Calculated properties

With r2SCAN, we obtain for the (001) surface of orthorhombic NdCoO3 in Pnma (no spin) a surface energy of 1.7 J/m².
With r2SCAN, we obtain for AgGaZn₄ in C2/m a nearest neighbours (Zn–Ga) of 2.63 Å, a nearest neighbours (Zn–Zn) of 2.63 Å and a nearest neighbours (Ag–Zn) of 2.66 Å.
Calculations on LaPtGeSi2 in I4mm with r2SCAN yield a permittivity at 633 nm (ε1) of 7.6 and a permittivity at 633 nm (ε2) of 24.
With r2SCAN, we obtain for Ag₂BeS₄Ti in I4̄2m (ε_[100] = -2%, uniaxial) a lowest optical phonon at the zone centre (negative if imaginary) of 47.69 cm⁻¹.
With r2SCAN, we obtain for a (010)-oriented surface of C₃Hf₄ in C2/c a surface energy of 2.7 J/m².
Calculations on ordered ScIn₀.₅Al₀.₅ in Cmmm with r2SCAN yield a largest spin moment within a sphere of 0.34 μB and a best other order less best altermagnet of -35 meV per magnetic atom.
Calculations on copper-site praseodymium in CuPSe₅Ti in P1̄ (Wyckoff position 2i (0.04, 0.35, 0.37), at the chemical potential limit that most favours the defect) with r²SCAN+rVV10 with HSE06 band edges (remark: further charges may be stable) yield a formation energy with Fermi level at valence band top (charge +2) of 0.79 eV and a formation energy with Fermi level at valence band top (charge +1) of 0.97 eV.
Calculations on AgGaIr₂ in P4/mmm with r2SCAN yield a root-mean-square Fermi velocity of 6.28 10⁵ m/s, a plasma frequency along a of 7.20 eV, a plasma frequency along b of 7.20 eV and a plasma frequency along c of 5.03 eV.
Calculations on P₂Se₆Sr₂ in R3̄ with r²SCAN+rVV10 yield a field gradient Vzz (Sr) of 2.80 ×10²¹ V/m², a field gradient's asymmetry (Sr) of 0.00, a quadrupole coupling size (Sr) of 20.6 MHz, a highest NQR line (Sr) of 3.44 MHz, a field gradient Vzz (P) of -0.27 ×10²¹ V/m² and a field gradient's asymmetry (P) of 0.00.
Calculations on AgBiSF2 in Cmcm with r2SCAN yield an electron mass (along a) of 0.39 m_e, an electron mass (along c) of 0.69 m_e and an electron mass (along b) of 0.80 m_e.
With r²SCAN+rVV10, we obtain for a film of Au(110) on KLaTe₂(0001), coincidence cell 3 (remark: this method failed a lab check: work of separation) a work of separation of 0.359 J/m².
With HSE06, we obtain for titanium-site chromium in non-crystalline Ti₃₃.₃₃O₆₆.₆₇ (arithmetic mean over sites) (remark: this method failed its lab check; a learned potential made the glass; only 2 of 6 sites gave a value) an effective correlation energy U (charge -1) of 1.62 eV.
With r²SCAN+rVV10, we obtain for Ca₂InPd in R3m a mean Bader charge (Ca) of 1.27 e, a mean Bader charge (Pd) of -1.59 e and a mean Bader charge (In) of -0.94 e.
With r2SCAN, we obtain for Na₂Nb₂O₂₁P₆ in P6₃/m a field gradient Vzz (Nb) of 2.43 ×10²¹ V/m², a field gradient's asymmetry (Nb) of 0.00, a quadrupole coupling size (Nb) of 18.8 MHz, a highest NQR line (Nb) of 3.14 MHz, a field gradient Vzz (P) of -5.75 ×10²¹ V/m² and a field gradient's asymmetry (P) of 0.56.
Calculations on a (100)-oriented surface of trirutile Cr₂O₆Te (top layer 3 O, then Cr₂Te) with r²SCAN+U yield a moment within spheres of topmost atoms (Cr) of 2.21 μB.
Calculations on CuPN2 in I-42d (+1.5% uniaxial strain along [110]) with r2SCAN yield an energy relative to the unstrained cell of 1.584 meV/atom and a uniaxial stress, positive in tension of 3.809 GPa.
With r2SCAN, we obtain for KSc2F7 in Cmmm an electron density of states mass of 3.4 m_e, an effective density of conduction states at 300 K of 1.6e+20 per cm³, a distance to the next conduction band of 0.15 eV, a hole mass of 8.6 m_e, a hole density of states mass of 19 m_e and an effective density of valence states at 300 K of 2.1e+21 per cm³.
With PET-OMat-S (machine-learned potential), we obtain for delta-WN in P-6m2 (+2.25% shear strain between [0001] and [1-100]) a lowest optical phonon at the zone centre (negative if imaginary) of 304.8 cm⁻¹.
Calculations on MoO3 in C2 with r2SCAN yield a shear modulus of 16 GPa and a Young's modulus of 40 GPa.
Calculations on Er₃GaS₆ in Cmc2₁ with r2SCAN yield a shear modulus of 35.0 GPa, a Young's modulus of 90.6 GPa, a Poisson ratio of 0.29, a density of 5.71 g/cm³, a hydrostatic bulk modulus of 72.6 GPa and a universal anisotropy index of 0.50. When it is measured, the density is 5.83 g/cm³ (orthorhombic, X-ray density).
Calculations on La4FeRu3As4O4 in P-42m with r2SCAN yield a nearest neighbours (La–O) of 2.38 Å, a nearest neighbours (Ru–As) of 2.41 Å and a nearest neighbours (Fe–As) of 2.44 Å.
With r²SCAN+rVV10, we obtain for a (110)-oriented surface of Mn₂NbSi in Fm3̄m a work function of 4.7 eV.
Calculations on Ag₂RhSr₆ in P2₁/c with r2SCAN yield an elastic constant (C46) of -0.3 GPa.
Calculations on a neutral missing oxygen atom in KFeO₂ (potassium monoferrite) in Immm with r²SCAN+U yield a change of the net moment by a vacancy of 0.00 μB.
Calculations on a (110)-oriented surface of IrW in P4/mmm (film thickness 7.8 Å) with LDA yield a density of states within about 0.2 eV of the Fermi level of 0.991 states/eV per atom.
With r2SCAN, we obtain for In₇Pt₂Y in I4/mmm a formation energy of -0.5 eV per atom.
Calculations on TbTiNi in P4/nmm with revTPSS yield a volume of 19 Å³ per atom.
Calculations on gallium-site indium adjacent to nitrogen-site fluorine in wurtzite gallium mononitride in P6₃mc with r2SCAN yield a binding energy (positive if they attract) (F_N(+2) + In_Ga(0) → F_N–In_Ga(+2)) of 0.12 eV and a binding energy (positive if they attract) (F_N(0) + In_Ga(0) → F_N–In_Ga(0)) of 0.76 eV.
Calculations on n-type conduction in rocksalt lanthanum monoantimonide with HSE06 with spin–orbit coupling yield a Seebeck coefficient at 900 K (doping 1e+18 per cm³) of -25 μV/K, a Seebeck coefficient at 900 K (doping 1e+19 per cm³) of -26 μV/K, a Seebeck coefficient at 900 K (doping 1e+20 per cm³) of -32 μV/K and a Seebeck coefficient at 900 K (doping 1e+21 per cm³) of -47 μV/K.
Calculations on Na₃O₄Pu in Cmmm with r²SCAN shifted to the HSE06 gap yield a refractive index at 589 nm (along a) of 1.73, a refractive index at 589 nm (along b) of 2.00 and a refractive index at 589 nm (along c) of 1.90.
With r²SCAN+rVV10, we obtain for a (011)-oriented surface of As₂CdGaK in Pnma a surface energy of 0.5 J/m².
With r2SCAN, we obtain for Ir₂Si₂Y in I4/mmm a formation energy of -1.2 eV per atom.